Simulation summary

1. CoPt3O6 (space group Cmmm), at 8 GPa: MS1 (remark: not the ground state) highest spin magnetic moment among all atomic sites 2.701 μB
2. MnPt2Se6 (space group No. 12), spins ferromagnetic: TASK highest spin magnetic moment among all atomic sites 3.728 μB